Within PBEsol+DMFT, α-Ti (P63/mmc) is found to have an electronic specific heat coefficient of 2.575 mJ/(mol K²). Experiment gives it a Sommerfeld coefficient of 3.5 mJ/(mol K²) (hex).
Within r²SCAN+rVV10, Ca2LaSe4Sr (P2/m) is found to have a formation energy relative to the convex hull of 46 meV/atom, a cohesive energy E_c of 4.96 eV/atom, a DOS at the Fermi level of 0.27 per eV per atom, a bare electronic specific heat coefficient γ of 5.12 mJ/(mol K²) and a volumetric mass density of 4.73 g/cm³.
CoPtSe4 (P2/m) (+1.5% uniaxial strain along [010]) was studied in PBEsol+DMFT, where its electronic specific heat coefficient equals 4.356 mJ/(mol K²).
Within PBEsol+DMFT, ordered V3As0.75P0.25 (Fm-3) is found to have an electronic specific heat coefficient of 5.052 mJ/(mol K²).
Within PBEsol+DMFT, AgAl2Ni (Fm-3m) is found to have an electronic specific heat coefficient of 2.312 mJ/(mol K²).
InLa2Pt4Sn3 (P-4m2) was studied in r²SCAN, where its formation energy relative to the convex hull equals 5 meV/atom, its cohesive energy E_c equals 5.25 eV/atom, its DOS at the Fermi level equals 0.52 per eV per atom, its bare electronic specific heat coefficient γ equals 12.2 mJ/(mol K²), its volumetric mass density equals 11.17 g/cm³ and its energy of formation including the spin-orbit interaction equals -0.947 eV/atom.
Within r²SCAN, EuGe2-type barium silicide (BaSi2) is found to have an average linear thermal expansion coefficient at 300 K of 10.21 ppm/°C, a Grüneisen constant γ at 300 K of 1.105, a molar heat capacity at constant pressure and 300 K of 69.45 J/(mol K) and an entropy S at T = 298.15 K of 94.74 J/(mol K). As measured, BaSi2 (Pnma) has a linear thermal expansion coefficient of 8.2 10⁻⁶/K (293 to 923 K).
Within r²SCAN, In9Sc2Y (P4/mmm) is found to have a formation energy relative to the convex hull of 2 meV/atom, a cohesive energy E_c of 3.25 eV/atom, a DOS at the Fermi level of 0.48 per eV per atom, a bare electronic specific heat coefficient γ of 13.7 mJ/(mol K²) and a volumetric mass density of 7.19 g/cm³.
Within r²SCAN, barium aluminum sulfide (BaAl2S4) (I422) is found to have a frequency of the lowest Γ-point optical mode (negative values denote imaginary frequencies) of 45.82 cm⁻¹, an average linear thermal expansion coefficient at 300 K of 13.10 ppm/°C, an α_⊥c(300 K) of 17.11 ppm/°C, a c-axis coefficient of thermal expansion (CTE) at 300 K of 5.069 ppm/°C, a Grüneisen constant γ at 300 K of 0.986 and a molar heat capacity at constant pressure and 300 K of 153.02 J/(mol K).
Within r²SCAN, AsLaRh (P6_3/mmc) is found to have a formation energy relative to the convex hull of 26 meV/atom, a cohesive energy E_c of 5.34 eV/atom, a DOS at the Fermi level of 0.79 per eV per atom, a bare electronic specific heat coefficient γ of 5.58 mJ/(mol K²) and a volumetric mass density of 7.96 g/cm³.
IrNi2Ti (P4/mmm) was studied in r²SCAN, where its formation energy relative to the convex hull equals 0.0 meV/atom, its cohesive energy E_c equals 5.87 eV/atom, its DOS at the Fermi level equals 0.52 per eV per atom, its bare electronic specific heat coefficient γ equals 4.88 mJ/(mol K²), its volumetric mass density equals 11.9 g/cm³ and its energy of formation including the spin-orbit interaction equals -0.584 eV/atom.
CrNb5Ru4 (P4/mmm) was studied in r²SCAN, where its formation energy relative to the convex hull equals 66 meV/atom, its cohesive energy E_c equals 6.29 eV/atom, its DOS at the Fermi level equals 0.52 per eV per atom, its bare electronic specific heat coefficient γ equals 12.3 mJ/(mol K²) and its volumetric mass density equals 9.79 g/cm³.
Within r²SCAN+rVV10, C2H6KN4O4P (Fdd2) is found to have a vibrational entropy S_vib at T = 50 K of 23 J/(mol K), a vibrational entropy S_vib at T = 100 K of 70 J/(mol K), a vibrational entropy S_vib at T = 200 K of 157 J/(mol K), a vibrational entropy S_vib at T = 298 K of 230 J/(mol K), a vibrational entropy S_vib at T = 600 K of 410 J/(mol K) and a vibrational entropy S_vib at T = 1000 K of 581 J/(mol K).
Within r²SCAN, Nb2V4Si3C3 (C2/c) is found to have a formation energy relative to the convex hull of 57 meV/atom, a cohesive energy E_c of 6.29 eV/atom, a DOS at the Fermi level of 0.57 per eV per atom, a bare electronic specific heat coefficient γ of 16.1 mJ/(mol K²) and a volumetric mass density of 5.89 g/cm³.
Within r²SCAN, CaP3 (C2/m) is found to have a formation energy relative to the convex hull of 0.0 meV/atom, a cohesive energy E_c of 3.81 eV/atom, a DOS at the Fermi level of 0.013 per eV per atom, a bare electronic specific heat coefficient γ of 0.12 mJ/(mol K²) and a volumetric mass density of 2.72 g/cm³.
Within r²SCAN, Rh5Ga2P (Pbam) is found to have a formation energy relative to the convex hull of 28 meV/atom, a cohesive energy E_c of 5.19 eV/atom, a DOS at the Fermi level of 0.58 per eV per atom, a bare electronic specific heat coefficient γ of 10.88 mJ/(mol K²) and a volumetric mass density of 10.5 g/cm³.
Within r²SCAN, tetragonal sodium tetrathioantimonate (Na3SbS4) is found to have a vibrational entropy S_vib at T = 50 K of 40.0 J/(mol K), a vibrational entropy S_vib at T = 100 K of 109.6 J/(mol K), a vibrational entropy S_vib at T = 200 K of 215.2 J/(mol K), a vibrational entropy S_vib at T = 298 K of 287.2 J/(mol K), a vibrational entropy S_vib at T = 600 K of 421.6 J/(mol K) and a vibrational entropy S_vib at T = 1000 K of 522.4 J/(mol K).
Within r²SCAN+rVV10, PdRhTe4 (P2/m) is found to have a formation energy relative to the convex hull of 3 meV/atom, a cohesive energy E_c of 3.79 eV/atom, a DOS at the Fermi level of 0.33 per eV per atom, a bare electronic specific heat coefficient γ of 4.62 mJ/(mol K²), a volumetric mass density of 8.19 g/cm³ and an energy of formation including the spin-orbit interaction of -0.409 eV/atom.
Ca2Rh5AgSi2 (P4/mbm) was studied in r²SCAN, where its formation energy relative to the convex hull equals 68 meV/atom, its cohesive energy E_c equals 5.02 eV/atom, its DOS at the Fermi level equals 0.47 per eV per atom, its bare electronic specific heat coefficient γ equals 11.1 mJ/(mol K²) and its volumetric mass density equals 7.70 g/cm³.
Within PBEsol+DMFT, ClCuLaO7Sb2 (P4/mmm) (at 3 GPa) is found to have an electronic specific heat coefficient of 14.32 mJ/(mol K²).
Within r²SCAN, Cu9Ni4Sc11 (Cmmm) is found to have a formation energy relative to the convex hull of 37 meV/atom, a cohesive energy E_c of 4.37 eV/atom, a DOS at the Fermi level of 0.67 per eV per atom, a bare electronic specific heat coefficient γ of 37.9 mJ/(mol K²) and a volumetric mass density of 5.54 g/cm³.
Within r²SCAN, FeZr2 (I4/mcm) is found to have a vibrational entropy S_vib at T = 50 K of 12.3 J/(mol K), a vibrational entropy S_vib at T = 100 K of 40.5 J/(mol K), a vibrational entropy S_vib at T = 200 K of 83.7 J/(mol K), a vibrational entropy S_vib at T = 298 K of 111.9 J/(mol K), a vibrational entropy S_vib at T = 600 K of 163.2 J/(mol K) and a vibrational entropy S_vib at T = 1000 K of 201.0 J/(mol K).
Nb2RuAg (P4/mmm) was studied in PBEsol+DMFT, where its electronic specific heat coefficient equals 9.396 mJ/(mol K²).
Within PBEsol+DMFT, PdCo2B (Cmcm) is found to have an electronic specific heat coefficient of 39.884 mJ/(mol K²).
HfIrPdAl (F-43m) was studied in r²SCAN, where its formation energy relative to the convex hull equals 48 meV/atom, its cohesive energy E_c equals 6.24 eV/atom, its DOS at the Fermi level equals 0.50 per eV per atom, its bare electronic specific heat coefficient γ equals 4.68 mJ/(mol K²), its volumetric mass density equals 13.13 g/cm³ and its energy of formation including the spin-orbit interaction equals -0.938 eV/atom.
Within r²SCAN, Pr3Zn11 (Immm) is found to have a formation energy relative to the convex hull of 18 meV/atom, a DOS at the Fermi level of 0.45 per eV per atom, a bare electronic specific heat coefficient γ of 14.8 mJ/(mol K²) and a volumetric mass density of 7.24 g/cm³.
Within r²SCAN, Ti3TlC (Pm-3m) is found to have a formation energy relative to the convex hull of 15 meV/atom, a cohesive energy E_c of 5.28 eV/atom, a DOS at the Fermi level of 0.58 per eV per atom, a bare electronic specific heat coefficient γ of 6.85 mJ/(mol K²), a volumetric mass density of 7.83 g/cm³ and an energy of formation including the spin-orbit interaction of -0.556 eV/atom.
Within PBEsol+DMFT, PtS2Se2V (Pm) is found to have an electronic specific heat coefficient of 16.314 mJ/(mol K²).
La3PtRh2 (P6_3/mmc) (at: M) was studied in PET-MAD, harmonic, at constant volume, on a structure that the potential relaxed and DFT didn't, where its lattice specific heat C_v at 298 K (harmonic phonons, ML potential) equals 146.4 J/(mol K).
GeO4Pt (P2/m) was studied in r²SCAN, quasi-harmonic to first order, at constant pressure, with the electrons' part, if any, where its C_p(300 K) from r2SCAN equals 106.2 J/(mol K).
AsBa4Br2Se (P2/m) was studied in r²SCAN+rVV10, where its formation energy relative to the convex hull equals 0.0 meV/atom, its cohesive energy E_c equals 4.25 eV/atom, its DOS at the Fermi level equals 0.29 per eV per atom, its bare electronic specific heat coefficient γ equals 5.52 mJ/(mol K²) and its volumetric mass density equals 4.90 g/cm³.
Within r²SCAN+U+rVV10, Bi3Mn4O12(NO3) (P312) is found to have a vibrational entropy S_vib at T = 50 K of 46 J/(mol K), a vibrational entropy S_vib at T = 100 K of 136 J/(mol K), a vibrational entropy S_vib at T = 200 K of 306 J/(mol K), a vibrational entropy S_vib at T = 298 K of 451 J/(mol K), a vibrational entropy S_vib at T = 600 K of 780 J/(mol K) and a vibrational entropy S_vib at T = 1000 K of 1053 J/(mol K).